Ba4BN3H2 (R-3m), temperature: 300; PET-OMat, anharmonic (SCPH), at 300 K, on a structure that the potential relaxed and DFT didn't; volume at 300 K by SCPH in a learned potential: 24.23 Å³ per atom; vibrational entropy at 300 K by SCPH in a learned potential: 291 J/(mol K)
ordered Ta$_{0.75}$Nb$_{0.25}$P (C2); PET-OMAD-S (machine-learned potential); mean linear thermal expansion coefficient at 300 K: 6.117 10⁻⁶/K; mean Grüneisen parameter at 300 K: 1.529; heat capacity at constant pressure at 300 K: 43.66 J/(mol K); entropy at 298.15 K: 49.16 J/(mol K)
In$_{2}$Li$_{3}$ (R-3m); DFT-PBEsol; entropy at 298.15 K: 160.05 J/(mol K)
TlInS2-II (R-3m); PET-OMAD-S (machine-learned potential); entropy at 298.15 K: 163.56 J/(mol K)
Tl2HgGeTe4 (I-42m); PBEsol, quasi-harmonic to first order, at constant pressure, with the electrons' part, if any; heat capacity at constant pressure at 300 K by PBEsol: 204.0 J/(mol K)
Bi2O2BrCl3 (Cm); PET-MAD, harmonic (on a structure that the potential relaxed and DFT didn't); ratio of the lowest phonon gap's upper edge to its lower (1 if there is no gap) by a learned potential: 1.23; zero-point energy by a learned potential: 34.3 meV per atom; vibrational entropy at 298 K by a learned potential: 289.6 J/(mol K); harmonic heat capacity at 298 K by a learned potential: 181.6 J/(mol K)
Ba$_{2}$FeC$_{6}$N$_{6}$ (P-3); PBEsol, harmonic, at constant volume; harmonic heat capacity at 298 K by PBEsol: 262 J/(mol K)
hcp magnesium metal (Mg) (P6$_{3}$/mmc); DFT-PBEsol; entropy at 298.15 K: 31.48 J/(mol K) [observed: standard entropy = 32.67 J/(mol K) (298.15 K)]
scheelite-type ScVO4 (I41/a); r2SCAN, harmonic, at constant volume; harmonic heat capacity at 298 K by r2SCAN: 108.6 J/(mol K)
CoCu2Al (P4/mmm); PET-OMAD-S (machine-learned potential); lowest optical phonon at the zone centre (negative if imaginary): 180.0 cm⁻¹; mean linear thermal expansion coefficient at 300 K: 11.85 10⁻⁶/K; mean Grüneisen parameter at 300 K: 1.786; heat capacity at constant pressure at 300 K: 92.60 J/(mol K); entropy at 298.15 K: 108.00 J/(mol K)
cubic Laves phase LaAl2 (Fd-3m); DFT-PBEsol; lowest optical phonon at the zone centre (negative if imaginary): 106.9 cm⁻¹; mean linear thermal expansion coefficient at 300 K: 11.44 10⁻⁶/K; mean Grüneisen parameter at 300 K: 1.364; heat capacity at constant pressure at 300 K: 72.15 J/(mol K); entropy at 298.15 K: 97.02 J/(mol K) [observed: heat capacity = 73.71 J/(mol K) (298 K), standard entropy = 23.6 cal/(mol K) (298 K)]
SrS$_{3}$ (strontium trisulfide) (P-42$_{1}$m), element: Sr; r2SCAN, harmonic; ratio of the lowest phonon gap's upper edge to its lower (1 if there is no gap) by r2SCAN: 1.05; zero-point energy by r2SCAN: 36.5 meV per atom; vibrational entropy at 298 K by r2SCAN: 130.0 J/(mol K); harmonic heat capacity at 298 K by r2SCAN: 90.8 J/(mol K); mean frequency of Sr's vibrations by r2SCAN: 95 cm⁻¹; root-mean-square displacement of Sr along one axis at 298 K by r2SCAN: 0.122 Å
ZrTiNi2Sn2 (P-4m2); PET-OMAD-S (machine-learned potential); mean linear thermal expansion coefficient at 300 K: 9.184 10⁻⁶/K; mean Grüneisen parameter at 300 K: 1.554; heat capacity at constant pressure at 300 K: 141.54 J/(mol K); entropy at 298.15 K: 183.54 J/(mol K)
BaCd2Pb2 (I4/mmm), element: Ba; a learned potential, harmonic, at constant volume, on a structure that the potential relaxed and DFT didn't; harmonic heat capacity at 298 K by a learned potential: 123.0 J/(mol K)
RbCd2 (Imma), temperature: 100; self-consistent phonons (a learned potential corrected by r2SCAN, on DFT's structure as the potential relaxed it when warm); vibrational entropy at 100 K by SCPH in a potential corrected to r2SCAN: 88.2 J/(mol K); temperature from which it is stable by SCPH in a potential corrected to r2SCAN: 0.0 K
rorisite (CaFCl); PET-OMAD-S (machine-learned potential); lowest optical phonon at the zone centre (negative if imaginary): 140.8 cm⁻¹; mean linear thermal expansion coefficient at 300 K: 22.46 10⁻⁶/K; mean Grüneisen parameter at 300 K: 1.696; heat capacity at constant pressure at 300 K: 70.68 J/(mol K); entropy at 298.15 K: 84.09 J/(mol K)
Cd$_{14}$Cu$_{3}$La$_{2}$ (R-3m); a learned potential, quasi-harmonic to first order, at constant pressure, on a structure that the potential relaxed and DFT didn't; heat capacity at constant pressure at 300 K by a learned potential: 481 J/(mol K)
Sn$_{2}$Si (I4$_{1}$/amd); DFT-PBEsol; mean linear thermal expansion coefficient at 300 K: 16.51 10⁻⁶/K; mean Grüneisen parameter at 300 K: 1.855; heat capacity at constant pressure at 300 K: 74.73 J/(mol K); entropy at 298.15 K: 125.25 J/(mol K)
AgLaLi$_{2}$ (Cmcm), element: La; PBEsol, harmonic; ratio of the lowest phonon gap's upper edge to its lower (1 if there is no gap) by PBEsol: 1.71; zero-point energy by PBEsol: 33.8 meV per atom; vibrational entropy at 298 K by PBEsol: 145.2 J/(mol K); harmonic heat capacity at 298 K by PBEsol: 91.6 J/(mol K); mean frequency of La's vibrations by PBEsol: 69 cm⁻¹; root-mean-square displacement of La along one axis at 298 K by PBEsol: 0.149 Å
rock-salt rubidium hydride (RbH) (Fm-3m); DFT-PBE (remark: doubtful); mean linear thermal expansion coefficient at 300 K: 42.29 10⁻⁶/K; mean Grüneisen parameter at 300 K: 1.219; heat capacity at constant pressure at 300 K: 41.70 J/(mol K); entropy at 298.15 K: 64.58 J/(mol K)
half-Heusler PtTiGe, element: Ge; PBEsol, harmonic; ratio of the lowest phonon gap's upper edge to its lower (1 if there is no gap) by PBEsol: 1.07; zero-point energy by PBEsol: 35.3 meV per atom; vibrational entropy at 298 K by PBEsol: 91.2 J/(mol K); mean frequency of Ge's vibrations by PBEsol: 186 cm⁻¹; mean force constant of Ge by PBEsol: 157 N/m; root-mean-square displacement of Ge along one axis at 0 K by PBEsol: 0.0374 Å
TiAl3-type Ga$_{3}$Nb; PBEsol, quasi-harmonic to first order, at constant pressure, with the electrons' part, if any; heat capacity at constant pressure at 300 K by PBEsol: 96.4 J/(mol K)
B2 NiGa (Pm-3m); DFT-PBEsol; mean linear thermal expansion coefficient at 300 K: 16.76 10⁻⁶/K; mean Grüneisen parameter at 300 K: 2.646; heat capacity at constant pressure at 300 K: 49.84 J/(mol K); entropy at 298.15 K: 69.58 J/(mol K) [observed: linear thermal expansion coefficient = 15.7 10⁻⁶/K (293 K, provisional recommended values)]
Al$_{2}$TlTeBr$_{5}$ (Pm); a learned potential, harmonic, on a structure that the potential relaxed and DFT didn't; ratio of the lowest phonon gap's upper edge to its lower (1 if there is no gap) by a learned potential: 1.41; zero-point energy by a learned potential: 26.4 meV per atom; vibrational entropy at 298 K by a learned potential: 412.2 J/(mol K)
Ac$_{3}$SbSe$_{3}$ (R3c); PBEsol, harmonic; ratio of the lowest phonon gap's upper edge to its lower (1 if there is no gap) by PBEsol: 1; zero-point energy by PBEsol: 19.2 meV per atom; vibrational entropy at 298 K by PBEsol: 310.1 J/(mol K)
LaSb$_{5}$O$_{12}$ (R-3m); PET-MAD corrected by r2SCAN, by thermodynamic integration; heat of fusion by a potential corrected by DFT: 290 kJ/mol; change of volume on melting by a potential corrected by DFT: 8.8 %; melting point: 1583 K
NdAlGe (I41md); PBEsol, harmonic, at constant volume; harmonic heat capacity at 298 K by PBEsol: 69.0 J/(mol K)
Al$_{3}$P$_{2}$As (P3m1); PET-OMAD-S (machine-learned potential); lowest optical phonon at the zone centre (negative if imaginary): 70.94 cm⁻¹; mean linear thermal expansion coefficient at 300 K: 3.007 10⁻⁶/K; thermal expansion coefficient across the c axis at 300 K: 3.583 10⁻⁶/K; thermal expansion coefficient along the c axis at 300 K: 1.855 10⁻⁶/K; mean Grüneisen parameter at 300 K: 0.423; heat capacity at constant pressure at 300 K: 127.50 J/(mol K)
zircon-type ZrSiO$_{4}$; PET-OMAD-S (machine-learned potential); mean linear thermal expansion coefficient at 300 K: 2.819 10⁻⁶/K; mean Grüneisen parameter at 300 K: 0.686; heat capacity at constant pressure at 300 K: 101.46 J/(mol K); entropy at 298.15 K: 86.94 J/(mol K) [observed: linear thermal expansion coefficient = 4.1 10⁻⁶/K (zircon), Grüneisen parameter = 1.071 (zircon, 298 K), heat capacity = 101 J/(mol K) (zircon, 293 to 323 K), standard entropy = 84 J/(mol K) (zircon, 298 K)]
FrIF (I4/mmm); r2SCAN+rVV10, harmonic; ratio of the lowest phonon gap's upper edge to its lower (1 if there is no gap) by r2SCAN: 1.31; zero-point energy by r2SCAN: 17.6 meV per atom; vibrational entropy at 298 K by r2SCAN: 151.5 J/(mol K)
Pt$_{2}$LuBa (Pmmn); PBEsol, harmonic, at constant volume; harmonic heat capacity at 298 K by PBEsol: 98.0 J/(mol K)
Pd$_{2}$Sr$_{3}$As$_{2}$ (Immm); PBEsol, harmonic, at constant volume; harmonic heat capacity at 298 K by PBEsol: 170.1 J/(mol K)